Computed values

crystal & space group & functional & angle from collinear of the spiral's nearest spins that turn [°] \\
\hline
Ba2NiSeO6 & P6_3mc & r²SCAN+U & 75 \\